First-principles data

InMo$_{3}$Se$_{3}$ (#176), hole transport; r2SCAN + spin-orbit coupling (remark: The undoped crystal's own electrons and holes change the coefficient by 10 μV/K or more up to 10²⁰ per cm³ at 300 K, up to 10²⁰ at 600 K and up to 10²⁰ at 900 K, and the second set's often at heavier doping and lower temperature too. Those values, of which some even have their sign reversed, hang on the overlap, and on giving electrons and holes the same relaxation time. r2SCAN can close a real gap. HSE06 gives these bands no gap); Seebeck coefficient at 900 K and a carrier concentration of 1e+18 cm⁻³: -4 μV/K; Seebeck coefficient at 900 K and a carrier concentration of 1e+19 cm⁻³: -4 μV/K; Seebeck coefficient at 900 K and a carrier concentration of 1e+20 cm⁻³: -5 μV/K; Seebeck coefficient at 900 K and a carrier concentration of 1e+21 cm⁻³: -16 μV/K
KNa$_{2}$PuCl$_{6}$ (#146); r2SCAN+rVV10; ΔE$_{hull}$: 50 meV atom⁻¹; cohesive energy (E$_{coh}$): 3.77 eV atom⁻¹; mass density: 3.21 g/cm³; formation energy per atom including spin-orbit coupling: -2.285 eV atom⁻¹
V$_{2}$Mo$_{13}$(010) surface (#2), 12.7 Å thick film; r2SCAN+SOC (remark: doubtful: it includes the strain energy of another functional's geometry); surface energy per unit area: 3.24 J m⁻²
BaSr$_{2}$Au$_{4}$ (#122); r²SCAN; magnitude of e²qQ/h at the Sr site: 7.45 MHz; highest-frequency Sr NQR line: 1.14 MHz
I4/mmm Sr$_{4}$As$_{2}$O (001)/I-42d MgGeAs$_{2}$ (110); r2SCAN+rVV10; ideal work of separation (W$_{sep}$): 0.80 J m⁻²; minimum distance across the interface d$_{min}$: 2.33 Å; interface dipole: -1.45 eV
alumina (Al$_{2}$O$_{3}$) (#12); r²SCAN; conduction-band Fröhlich electron–phonon coupling constant: 1.99; polaronic binding energy of a conduction electron: 181 meV; electron polaron effective mass: 0.63 m0; Fröhlich α (holes): 5.04; hole-polaron binding energy E$_{b}$: 483 meV; mean longitudinal optical phonon energy: 88 meV
Rb2RuCl2F4 (C2/m); r2SCAN+rVV10; ΔE$_{hull}$: 25 meV atom⁻¹; cohesive energy (E$_{coh}$): 3.87 eV atom⁻¹; mass density: 3.81 g/cm³
sillenite bismuth silicon oxide; r²SCAN; ε(0): 41.7 [measured: static permittivity = 56]
Ag$_{2}$Ni$_{2}$RhO$_{6}$ (#12); r2SCAN+U; Ag 4d projected DOS at the Fermi level (states/eV per Ag atom): 0.14; Ni 3d projected DOS at the Fermi level (states/eV per Ni atom): 0.20; Rh 4d projected DOS at the Fermi level (states/eV per Rh atom): 0.92; O 2p projected DOS at the Fermi level (states/eV per O atom): 0.25
Ru2NiCuAl2 (P4mm), at 5 GPa; r²SCAN; atomic volume: 12.3 Å3/atom
amorphous Si52B28Ge12Sr8 oxide; r2SCAN+rVV10 (remark: a learned potential made the glass); ρ: 2.572 g/cm³; tensile modulus: 51.214 GPa; average coordination number of the cations: 3.949; mean bond distance: 1.710 Å; ΔE$_{f}$: -2.729 eV atom⁻¹
non-crystalline Si$_{36.36}$N$_{18.18}$O$_{45.45}$, O-site C ($\mathrm{C_{O}}$), average over sites; HSE (remark: this method missed its lab check in oxides; a learned potential made the glass; HSE06 spreads holes too much in silica); ε$_{vert}$(+2→+1) − E$_{VBM}$: 2.31 eV; vertical charge transition level below the CBM, charge +2 to +1: 3.15 eV; ε$_{vert}$(+1→0) − E$_{VBM}$: 3.78 eV; vertical charge transition level below the CBM, charge +1 to 0: 1.75 eV; ε$_{vert}$(0→-1) − E$_{VBM}$: 4.32 eV; vertical charge transition level below the CBM, charge 0 to -1: 1.16 eV
C$_{6}$H$_{16}$Cl$_{4}$N$_{2}$Pb (#14); r2SCAN+rVV10; calculated smallest direct band-gap energy E$_{g}$,dir: 3.39 eV; bandgap calculated with spin–orbit coupling (SOC): 2.61 eV
Ta$_{6}$WMo$_{5}$ (#71); r²SCAN; incompressibility: 244 GPa
TiNi$_{3}$ (#225); GGA-PBEsol; density of electronic states g(E) within roughly 0.2 eV on either side of the Fermi level: 0.831 states/eV per atom; ⟨v$_{F}$⟩: 2.607 10⁵ m/s
Fe$_{5}$Pd$_{7}$ (#12); r²SCAN; magnetic moment per atom: 1.48 Bohr magnetons per atom